First-principles data

Mg-Pt-Zn compound Mg$_2$PtZn [Fm-3m] by r2SCAN → ΔH$_f$ -0.55 eV atom⁻¹
CsLi(N$_3$)(OH) [Pnma] by r2SCAN → ΔH$_f$ -0.75 eV atom⁻¹
BaInGeH [P3m1] by r²SCAN+rVV10 → ΔH$_f$ -0.55 eV atom⁻¹
K$_2$GeF$_6$ [P6$_3$mc] by r2SCAN → ΔH$_f$ -3.00 eV atom⁻¹; vs expt.: K2GeF6 (P-3m1): formation enthalpy -2603 kJ/mol (298 K)
manganese palladium silicide MnPdSi [P-62m] by PBE → ΔH$_f$ -0.42 eV atom⁻¹
Zr-Pd compound Zr$_7$Pd$_{13}$ [C2/m] by r2SCAN → ΔH$_f$ -0.76 eV atom⁻¹
titanium carbide Ti$_2$C [R-3m] by r2SCAN → ΔH$_f$ -0.73 eV atom⁻¹
CaTl2 [P63/mmc] by r²SCAN+rVV10 → ΔH$_f$ -0.38 eV atom⁻¹
yttrium aluminum germanide Y$_2$AlGe$_2$ [Immm] by PBE → ΔH$_f$ -0.76 eV atom⁻¹
TaSbIF7 [P-1], no spin by r²SCAN+rVV10 → ΔH$_f$ -2.78 eV atom⁻¹
Ac2Co17 [R-3m] by PBE → ΔH$_f$ 0.03 eV atom⁻¹
lithium copper technetium oxide LiCu$_3$Tc$_2$O$_6$ [C2/m] by r2SCAN → ΔH$_f$ -1.31 eV atom⁻¹
iron ruthenium fluoride FeRuF$_6$ [P2$_1$/c] by r²SCAN+rVV10 → ΔH$_f$ -2.25 eV atom⁻¹
ThV2Ge2 [I4/mmm] by r2SCAN → ΔH$_f$ -0.58 eV atom⁻¹
potassium platinum carbide K$_2$PtC$_2$ [P-3m1] by r2SCAN → ΔH$_f$ -0.18 eV atom⁻¹
Ag-Mo compound AgMo [Cmme] by revPBE (remark: doubtful: it includes the strain energy of another functional's geometry) → ΔH$_f$ 0.27 eV atom⁻¹